First-principles data

Task: estimate the r2SCAN result for Bi₆Ga₅In (P3m1) (remark: doubtful: differences from other cells or methods may come from unequal k-meshes, smearings or other settings).
Answer: lowest optical phonon at the zone centre (negative if imaginary) 20.15 cm⁻¹

Q: What does HSE06 give for SiW₆Zn (Pm3̄)?
A: The lowest optical phonon at the zone centre (negative if imaginary) is 124.4 cm⁻¹.

Q: What does PBEsol give for CuRuTa (I4mm)?
A: The lowest optical phonon at the zone centre (negative if imaginary) is 167.0 cm⁻¹, the resistivity from phonons at 300 K (in the basal plane) is 25.23 μΩ cm, the resistivity from phonons at 300 K (along c) is 22.24 μΩ cm, the electron-phonon coupling constant λ is 0.142 and the electrons' mean free path at 300 K is 20.78 nm.

Task: estimate the PET-MAD-S 1.6 (machine-learned potential) result for MoPdZr₂ (P4/mmm).
Answer: lowest optical phonon at the zone centre (negative if imaginary) 101.8 cm⁻¹

Q: What does HSE06 give for gadolinium pyrosilicate (C2/m)?
A: The lowest optical phonon at the zone centre (negative if imaginary) is 78.11 cm⁻¹.

Q: What does HSE06 give for NiPdSnTi (F4̄3m)?
A: The lowest optical phonon at the zone centre (negative if imaginary) is 98.33 cm⁻¹.

Q: What does PET-MAD-S 1.6 (machine-learned potential) give for Cd₃Se₂Te₂Zn (Amm2)?
A: The lowest optical phonon at the zone centre (negative if imaginary) is 31.11 cm⁻¹, the mean lattice thermal conductivity at 300 K is 3.789 W/(m K) and the mean lattice thermal conductivity at 300 K with a single isotope of each element is 3.848 W/(m K).

Q: What does PET-MAD-S 1.6 (machine-learned potential) give for BrF₂Na₃ (P3̄m1)?
A: The lowest optical phonon at the zone centre (negative if imaginary) is 88.82 cm⁻¹.

Q: What does HSE06 give for Cd₄S₆SeZn₃ (R3m) (+0.5% biaxial strain in the (0001) plane)?
A: The lowest optical phonon at the zone centre (negative if imaginary) is 25.87 cm⁻¹.

Q: What does r2SCAN give for As₄HgSr₄Zn₃ (P1)?
A: The lowest optical phonon at the zone centre (negative if imaginary) is 40.75 cm⁻¹.

Q: What does PBEsol+D3 give for Li2GeSe3 (Imm2) (+2% biaxial strain in the (001) plane)?
A: The lowest optical phonon at the zone centre (negative if imaginary) is 40.76 cm⁻¹.

Q: What does PET-OMat-S (machine-learned potential) give for La3AuS6 (P-1) (-3.6% biaxial strain in the (001) plane, other dimensions held)?
A: The lowest optical phonon at the zone centre (negative if imaginary) is 26.05 cm⁻¹.

Q: What does HSE06 give for Mn₃Nb₂V (P4/mmm) (+3% biaxial strain in the (110) plane, other dimensions held)?
A: The lowest optical phonon at the zone centre (negative if imaginary) is 105.9 cm⁻¹.

Task: estimate the PET-OMAD-S+D3(BJ) (machine-learned potential) result for BeS₄Zn₃ (P3m1).
Answer: lowest optical phonon at the zone centre (negative if imaginary) 58.18 cm⁻¹, mean lattice thermal conductivity at 300 K 26.02 W/(m K), lattice thermal conductivity across the c axis at 300 K 28.45 W/(m K), lattice thermal conductivity along the c axis at 300 K 21.17 W/(m K) and mean lattice thermal conductivity at 300 K with a single isotope of each element 27.97 W/(m K)

Task: estimate the PBEsol result for CaGe₂PtSi (I4mm) (+2.4% biaxial strain in the (110) plane, other dimensions held).
Answer: lowest optical phonon at the zone centre (negative if imaginary) 93.41 cm⁻¹

Q: What does PET-OMat-S (machine-learned potential) give for AlC₂GeMo₄ (P6̄m2)?
A: The lowest optical phonon at the zone centre (negative if imaginary) is 72.17 cm⁻¹.